DFT results

| formula | space group | theory | result |
|---|---|---|---|
| SrVOF5 | Pbcm, No. 57 | r²SCAN | convex hull distance ΔE_hull 0.0 meV/atom; cohesive energy (E_coh) 5.15 eV/atom; ρ 3.85 g/cm³ |
| (NH4)2PaF7 | P21/c, No. 14 | r2SCAN+rVV10 | convex hull distance ΔE_hull 0.0 meV/atom; cohesive energy (E_coh) 4.35 eV/atom; ρ 4.11 g/cm³; formation energy E_f calculated with spin–orbit coupling (SOC) -2.061 eV/atom |